Calculated properties

compound & symmetry & theory & result \\
\hline
Ca$_{2}$Rh$_{3}$Zn intermetallic & R$\bar{3}$m & PBEsol & unit cell volume (hexagonal axes, Z = 3) 311.0 Å³ \\
AlScIn2N4 & Cmmm & r2SCAN & conventional cell volume 181.1 Å³; number of formula units Z 2 \\
RbAg3Br4 & I-42m & r2SCAN+rVV10 & conventional cell volume (Z = 2) 456.6 Å³; volume per atom 28.54 Å³ \\
Ag2Ga2SSe3 & C2 & PBEsol & unit cell volume (16 atoms) 372.8 Å³ \\